First-principles data

Crystal; Symmetry; Method; Result
La4Cu2LiZnSi4; Imm2; BEEF-vdW; "cell volume 533.4 Å³; number of formula units Z 2; volume per atom 22.23 Å³"
CoPd4Al5; P4/mmm; r2SCAN; cell volume (Z = 1) 136.8 Å³
L12 TiIr3; Pm-3m; SevenNet-l3i5 (machine-learned potential); "cell volume (4 atoms) 58.34 Å³; volume per atom 14.59 Å³"
BaSnF6; R-3m; PBEsol; cell volume (hexagonal axes, Z = 3) 359.4 Å³
BaLaAu2; Pmn21; r2SCAN; "cell volume 242.7 Å³; number of atoms in the cell 8"
InGaP2; P3m1; PW91; "cell volume 94.76 Å³; number of formula units Z 1; volume per atom 23.69 Å³"
Be12Pt; I4/mmm; AM05; cell volume (26 atoms) 216.9 Å³
MgSe; I-43m; HSE06; cell volume (Z = 8) 527.6 Å³
VSe; Cmcm; r2SCAN; "cell volume 147.6 Å³; number of formula units Z 4"
zinc-blende GaAs; F-43m; SevenNet-l3i5 (machine-learned potential); "cell volume 190.4 Å³; number of atoms in the cell 8; volume per atom 23.80 Å³"
CsSrCl3; Cmcm; PBE; "cell volume (Z = 4) 716.6 Å³; volume per atom 35.83 Å³"
MgZn3Se3Te; Cm; HSE06; "cell volume 407.1 Å³; number of formula units Z 2"